formula	symmetry	case	theory	result
cubic Sr<sub>3</sub>Nb<sub>4</sub>O<sub>12</sub>(100)	Im-3	2 O termination above Nb<sub>4</sub>O<sub>4</sub>	r²SCAN	work function Φ 2.5 eV
hexagonal Ca<sub>3</sub>PdGa<sub>3</sub>Sn<sub>2</sub>	P-62m	-	r²SCAN	reflectivity (450 nm) 51 %; reflectivity (550 nm) 62 %; reflectivity (633 nm) 57 %; reflectivity (650 nm) 57 %